Computed values

At the r2SCAN meta-GGA level, cubic ScB$_{12}$ shows a cell volume of 405.1 Å³ and a number of formula units Z of 4.

According to MACE-MPA-0 (machine-learned potential), alpha-FeSO$_{4}$ has a cell volume (Z = 4) of 295.4 Å³.